DFT results

Within r2SCAN with HSE06 band edges, a sodium interstitial in monoclinic ReNa3Rb2O6 (C2/m, No. 12) (remark: further charges may be stable) is found to have a full width at half maximum of the emission band at 300 K for hole capture at charge 0 of 0.62 eV.
Within r²SCAN, tetragonal Al7NiLa2Ge4 (P-421m, No. 113) is found to have a La 5d electron count per atom (filled states) of 2.2, a lanthanum 5d band centre (filled states only, Fermi level at zero) of -2.89 eV, a La 4f electron count per atom (filled states) of 0.2, a lanthanum 4f band centre (filled states only, Fermi level at zero) of -1.74 eV, a Ni 3d electron count per atom (filled states) of 8.9 and a nickel 3d band centre (filled states only, Fermi level at zero) of -2.78 eV.
Within r²SCAN, tetragonal CuPd9Sb2 (P4/mmm, No. 123) is found to have an average partial charge on palladium by Bader partitioning of -0.18 e, an average partial charge on copper by Bader partitioning of 0.27 e and an average partial charge on antimony by Bader partitioning of 0.69 e.
Cu2O (Pn-3m) was studied in r²SCAN, where its specific heat at constant volume at 298 K equals 0.430 J/(g K).
Within GGA-PBEsol, hexagonal CuCNSe (P63mc, No. 186) (on the lattice of CuCNS) is found to have a median energy of optical excitations of 4.898 eV.
Sn substituting for In in Mg6In2N (P4/mmm) (1 in 8) was studied in r²SCAN, where its near-Fermi-level density of states (DOS, window half-width ≈ 0.4 eV) equals 0.298 states/eV per atom.
Within r²SCAN, trigonal Bi2TiHf3P2 (P3m1, No. 156) is found to have a shear modulus of 68.4 GPa, an E-modulus of 172 GPa, a Poisson's ratio σ of 0.25, a density ρ of 10.7 g/cc, a B of 116 GPa and an A^U of 0.59.
Within r2SCAN+U, Mn2NbV3O12 (P1) is found to have a K/G of 1.97, a P-wave velocity V_P of 6.07 km/s, a shear-wave speed c_s of 3.34 km/s, an average sound velocity of 3.72 km/s, a Debye temperature of 489 K and a minimum phonon thermal conductivity of 1.4 W/mK.
LaFe2GeP (I4mm) was studied in HSE06, where its calculated band gap equals 0.00 eV.
triclinic CoNa4O4 (P-1, No. 2) was studied in r2SCAN+U and HSE06, where its largest ω_LO among the polar modes equals 723 cm^-1.
Within MEAM (force field), Pt7Ni2 (P-31m) (at 7.5 GPa) is found to have a frequency of the lowest Γ-point optical mode (negative values denote imaginary frequencies) of 79.32 cm^-1.
Within r2SCAN+rVV10 with HSE06 band edges, BiNbO4(010) on a PbZrO3(011) substrate is found to have a valence band lineup (film measured from the substrate) of -0.59 eV.